rock-salt ScN (space group Fm-3m) by DFT-PBEsol -> αV/3 (300 K) 7.634 ×10⁻⁶ K⁻¹, mean Gruneisen parameter ⟨γ⟩ (300 K) 1.754, isobaric heat capacity at 300 K 38.04 J/(mol K), entropy S at T = 298.15 K 29.68 J/(mol K) [experimental value: linear thermal expansion coefficient = 8.4 10⁻⁶/K (face-centred cubic, 293 to 1343 K), heat capacity = 37 J/(mol K), standard entropy = 29.7 J/(mol K) (298.15 K)]
AuIn₂ (space group Fm3̄m, cubic), under an applied pressure of 3 GPa by DFT-PBEsol -> lowest q = 0 optical phonon frequency ν_opt (minus sign if imaginary) 127.9 cm^-1, αV/3 (300 K) 13.46 ×10⁻⁶ K⁻¹, mean Gruneisen parameter ⟨γ⟩ (300 K) 1.954, isobaric heat capacity at 300 K 75.48 J/(mol K), entropy S at T = 298.15 K 134.46 J/(mol K)
AlSb by PET-OMAD-S (machine-learned potential) -> αV/3 (300 K) 2.378 ×10⁻⁶ K⁻¹, mean Gruneisen parameter ⟨γ⟩ (300 K) 0.274, isobaric heat capacity at 300 K 45.50 J/(mol K), entropy S at T = 298.15 K 65.32 J/(mol K) [experimental value: linear thermal expansion coefficient = 4.88 10⁻⁶/K (zincblende), Grüneisen parameter = 0.6 (high-temperature value, thermal expansion), heat capacity = 11.07 cal/(mol K) (298 K), standard entropy = 63 J/(mol K) (zincblende, 298 K)]
Ni₃FeO₄ (space group C2/m, monoclinic) by harmonic phonons (r2SCAN+U, with PBEsol+U's Born charges) -> ratio of upper to lower edge of the lowest phonon band gap (r2SCAN+U, 1 if no gap) 1, E_ZPE (r²SCAN+U) 58.4 meV per atom, S_vib (298 K, r2SCAN+U) 155.2 J/(mol K), harmonic isochoric heat capacity at 298 K from r2SCAN with a Hubbard U correction 163.2 J/(mol K)
double perovskite Cs₂NaLaCl₆, temperature: 300 by PET-OMat, anharmonic (SCPH), at 300 K (on a structure that the potential relaxed and DFT didn't) -> V(300 K) from SCPH with an ML potential 36.00 Å³/atom, S_vib (300 K, SCPH, MLIP) 489 J/(mol K)
CsTaB₂O₆ (space group Pmn2₁, orthorhombic) by PBEsol, harmonic, at constant volume -> harmonic Cv(298 K) from PBEsol 164 J/(mol K)
Sr4TeS3 (space group Pm-3m) by DFT-PBEsol -> mean electronic dielectric constant ε∞ 5.253, αV/3 (300 K) 15.80 ×10⁻⁶ K⁻¹, mean Gruneisen parameter ⟨γ⟩ (300 K) 1.626, isobaric heat capacity at 300 K 196.32 J/(mol K), entropy S at T = 298.15 K 306.16 J/(mol K), long-wavelength index of refraction (isotropic average) 2.292
Cs₂HgS₂ (space group I4/mmm, tetragonal) by a learned potential, harmonic, at constant volume, on a structure that the potential relaxed and DFT didn't -> harmonic heat capacity at 298 K by a learned potential 119.5 J/(mol K)
ZrSiTe (space group P4/nmm) by r2SCAN+rVV10, harmonic -> r²SCAN maximum phonon frequency ω_max 340 cm^-1, largest imaginary phonon frequency from dispersion-corrected r2SCAN (given as negative, 0 if none) 0 cm^-1, lowest zone-centre optical mode frequency calculated with r2SCAN (negative if imaginary) 74 cm^-1, harmonic heat capacity CV at 298 K (r2SCAN) 69.0 J/(mol K)
NaTlBa₂Te₄ (space group I4̄2m, tetragonal) by PBEsol, harmonic -> ratio of upper to lower edge frequency of the lowest phonon band gap (PBEsol, 1 if no gap) 1, ZPE (PBEsol) 15.7 meV per atom, S_vib (298 K, PBEsol) 402.4 J/(mol K), harmonic Cv(298 K) from PBEsol 196.0 J/(mol K)
CuScS₂ (space group P3m1, trigonal), temperature: 300 by self-consistent phonons (a learned potential corrected by r2SCAN, on DFT's structure as the potential relaxed it when warm) -> vibrational free energy at 300 K from SCPH with an r2SCAN-corrected potential -4.9 meV per atom, vibrational entropy at 300 K by SCPH in a potential corrected to r2SCAN 115.6 J/(mol K), dynamical stabilization temperature (SCPH, r2SCAN-corrected potential) 0.0 K, σ^A (300 K, SCPH, r2SCAN-corrected MLIP, no zero-point motion) 0.30
Al₄SbP₃ (space group P4̄3m, cubic) by DFT-PBEsol -> αV/3 (300 K) 3.440 ×10⁻⁶ K⁻¹, mean Gruneisen parameter ⟨γ⟩ (300 K) 0.496, isobaric heat capacity at 300 K 170.88 J/(mol K), entropy S at T = 298.15 K 194.88 J/(mol K)
GdCo4B4 (space group P42/n) by a learned potential, quasi-harmonic to first order, at constant pressure, on a structure that the potential relaxed and DFT didn't -> Cp at 300 K (MLIP) 171.9 J/(mol K)
BePo (space group P6₃mc, hexagonal) by r2SCAN, harmonic -> ω_upper/ω_lower of the lowest phonon gap (r2SCAN, 1 for no gap) 3.19, zero-point energy (ZPE) calculated with r2SCAN 45.9 meV per atom, r²SCAN-calculated S_vib at 298 K 62.2 J/(mol K)
Si₂O₃(OH)₂ (space group C2, monoclinic) by r2SCAN+rVV10, harmonic, at constant volume -> harmonic heat capacity CV at 298 K (r2SCAN) 117.9 J/(mol K)
NaBaIrH6 (space group F-43m) by r2SCAN, quasi-harmonic to first order, at constant pressure, with the electrons' part, if any -> heat capacity at constant pressure at 300 K (r2SCAN) 120.6 J/(mol K)
NaLuS₂ (space group C2/m, monoclinic) by DFT-PBEsol -> αV/3 (300 K) 16.72 ×10⁻⁶ K⁻¹, mean Gruneisen parameter ⟨γ⟩ (300 K) 1.386, isobaric heat capacity at 300 K 94.92 J/(mol K), entropy S at T = 298.15 K 127.16 J/(mol K)
YbNiGeF (space group P4/nmm, tetragonal) by PBEsol, harmonic -> ratio of upper to lower edge frequency of the lowest phonon band gap (PBEsol, 1 if no gap) 1, ZPE (PBEsol) 32.5 meV per atom, S_vib (298 K, PBEsol) 134.8 J/(mol K)
LaMg4Cu (space group P-62m) by PBEsol, quasi-harmonic to first order, at constant pressure, with the electrons' part, if any -> molar heat capacity Cp at 300 K using the PBEsol functional 147.6 J/(mol K)
matlockite-type SrFCl (space group P4/nmm) by DFT-PBEsol -> lowest q = 0 optical phonon frequency ν_opt (minus sign if imaginary) 104.8 cm^-1, αV/3 (300 K) 21.76 ×10⁻⁶ K⁻¹, linear thermal expansivity normal to the c-axis at 300 K 25.95 ×10⁻⁶ K⁻¹, CTE ∥ c at 300 K 13.40 ×10⁻⁶ K⁻¹, mean Gruneisen parameter ⟨γ⟩ (300 K) 1.789, isobaric heat capacity at 300 K 72.24 J/(mol K)
L12 Pd3Au (space group Pm-3m) by PET-OMAD-S (machine-learned potential) -> αV/3 (300 K) 11.29 ×10⁻⁶ K⁻¹, mean Gruneisen parameter ⟨γ⟩ (300 K) 2.226, isobaric heat capacity at 300 K 98.08 J/(mol K), entropy S at T = 298.15 K 149.64 J/(mol K)
GdBiSc2O6 (space group Pmn21) by r2SCAN, quasi-harmonic to first order, at constant pressure, with the electrons' part, if any -> heat capacity at constant pressure at 300 K (r2SCAN) 205 J/(mol K)
Lu2CoCuB8 (space group Amm2) by PET-OMat, quasi-harmonic to first order, at constant pressure, on a structure that the potential relaxed and DFT didn't -> Cp at 300 K (MLIP) 205 J/(mol K)
PbGeSeTe (space group R3m, rhombohedral) by PET-OMAD-S (machine-learned potential) -> lowest q = 0 optical phonon frequency ν_opt (minus sign if imaginary) 47.31 cm^-1, αV/3 (300 K) 23.71 ×10⁻⁶ K⁻¹, mean Gruneisen parameter ⟨γ⟩ (300 K) 1.932, isobaric heat capacity at 300 K 102.20 J/(mol K), entropy S at T = 298.15 K 195.84 J/(mol K)